First-principles data

## beta-lithium aluminide
PBEsol results
density of states within about 0.4 eV of the Fermi energy: 0.183 states/eV per atom
Drude plasma energy ħω_p averaged over directions: 3.056 eV
direction-averaged ρλ: 30.49 10⁻¹⁶ Ω m²

## tetragonal ScHfTi2N4 (No. 123)
r2SCAN results
E_form: -1.97 eV atom⁻¹

## trigonal TiRu3Al2 (No. 164)
PBE+rVV10L results
density of states within about 0.2 eV of the Fermi energy: 0.597 states/eV per atom

## Na2SrCdAs2 (Pmc21)
HSE06 results
calculated band gap: 0.67 eV